Calculated properties

Ra₃ThSe₇ (Imm2, orthorhombic) by r2SCAN+rVV10 -> average net Bader charge per Ra atom 1.48 e, average net Bader charge per Th atom 2.24 e, average net Bader charge per Se atom -0.95 e
K₇SrLu₂B₁₅O₃₀ (R32, rhombohedral) by r²SCAN -> average net Bader charge per K atom 0.88 e, average net Bader charge per Sr atom 1.68 e, average net Bader charge per Lu atom 2.30 e, average net Bader charge per B atom 2.41 e, average net Bader charge per O atom -1.62 e
KZrPS₅ (C2/m, monoclinic) by r2SCAN+rVV10 -> average net Bader charge per K atom 0.86 e, average net Bader charge per Zr atom 2.16 e, average net Bader charge per P atom 1.63 e, average net Bader charge per S atom -0.93 e
LaNdCu2O2Te2 (P4mm) by r²SCAN -> average net Bader charge per La atom 2.01 e, average net Bader charge per Nd atom 2.08 e, average net Bader charge per Cu atom 0.23 e, average net Bader charge per O atom -1.38 e, average net Bader charge per Te atom -0.90 e
HfZrNiIr (F4̄3m, cubic) by r²SCAN -> average net Bader charge per Hf atom 1.60 e, average net Bader charge per Zr atom 1.60 e, average net Bader charge per Ni atom -0.91 e, average net Bader charge per Ir atom -2.28 e
K₃WF₇ (Cm, monoclinic) by r2SCAN+U -> average net Bader charge per K atom 0.91 e, average net Bader charge per W atom 2.72 e, average net Bader charge per F atom -0.78 e
MgPt2 (I41/amd) by r²SCAN -> average net Bader charge per Mg atom 1.64 e, average net Bader charge per Pt atom -0.82 e
BaPdZnGa2 (I-4m2) by r²SCAN -> average net Bader charge per Ba atom 1.26 e, average net Bader charge per Pd atom -0.76 e, average net Bader charge per Zn atom -0.16 e, average net Bader charge per Ga atom -0.17 e
Sc2Cr4Si5 (Ibam) by r²SCAN -> average net Bader charge per Sc atom 1.47 e, average net Bader charge per Cr atom 0.43 e, average net Bader charge per Si atom -0.93 e
Pd₁₂GaSn₃ (P4/mmm, tetragonal) by r²SCAN -> average net Bader charge per Pd atom -0.28 e, average net Bader charge per Ga atom 0.67 e, average net Bader charge per Sn atom 0.88 e
Fe₂Pd (Fd3̄m, cubic) by r²SCAN -> average net Bader charge per Fe atom 0.24 e, average net Bader charge per Pd atom -0.47 e
NbPd3Se4 (P-43m) by r2SCAN+rVV10 -> average net Bader charge per Pd atom 0.01 e, average net Bader charge per Nb atom 1.52 e, average net Bader charge per Se atom -0.39 e